First-principles data

| Compound | Space group | Method | (ρλ)_max (worst transport axis) [×10⁻¹⁶ Ω m²] | Transport spin polarization Pt [%] |
|---|---|---|---|---|
| Zr6CoNi | I4/mmm, #139 | r²SCAN | 25.0 | -3 |